Simulation summary

[hybrid DFT (HSE06)] C18H9F4NO2 [P-1]: theoretical least direct gap = 2.68 eV, theoretical band gap with spin-orbit coupling = 2.65 eV
[hybrid DFT (HSE06)] Li2PbMnI6 [R3]: theoretical least direct gap = 3.53 eV, theoretical band gap with spin-orbit coupling = 2.84 eV
[hybrid DFT (HSE06)] Si3F10 [Pm]: theoretical least direct gap = 3.13 eV, density = 1.77 g/cm³, energy above competing phases = 43 meV/atom
[hybrid DFT (HSE06)] C14H16N2 [P21/c]: theoretical least direct gap = 4.04 eV, theoretical band gap with spin-orbit coupling = 4.02 eV
[hybrid DFT (HSE06)] SnSb2F8 [C2/m]: theoretical least direct gap = 4.43 eV, theoretical band gap with spin-orbit coupling = 4.38 eV, theoretical least direct gap with spin-orbit coupling = 4.38 eV
[hybrid DFT (HSE06)] InAsTe3 [P21/m]: theoretical least direct gap = 0.48 eV, theoretical band gap with spin-orbit coupling = 0.09 eV, theoretical least direct gap with spin-orbit coupling = 0.37 eV
[hybrid DFT (HSE06)] KNi3(PO4)(P2O7) [P21/c]: theoretical least direct gap = 5.44 eV
[hybrid DFT (HSE06)] Rb2AgFeCl6 [Fm-3m]: theoretical least direct gap = 2.05 eV
[HSE06+D3] Ag2HgSnTe4 [I-42m]: theoretical least direct gap = 0.38 eV, theoretical band gap with spin-orbit coupling = 0.13 eV, density = 6.75 g/cm³, energy above competing phases = 47 meV/atom
[hybrid DFT (HSE06)] BiMg2VO6 [Cmcm]: theoretical least direct gap = 4.69 eV, theoretical band gap with spin-orbit coupling = 4.34 eV, theoretical least direct gap with spin-orbit coupling = 4.35 eV
[hybrid DFT (HSE06)] K2Th(AsO4)2 [P21/c]: theoretical least direct gap = 6.20 eV, theoretical band gap with spin-orbit coupling = 6.13 eV, theoretical least direct gap with spin-orbit coupling = 6.13 eV
[hybrid DFT (HSE06)] CsBi4Se7 [C2/m]: theoretical least direct gap = 1.46 eV, theoretical band gap with spin-orbit coupling = 0.90 eV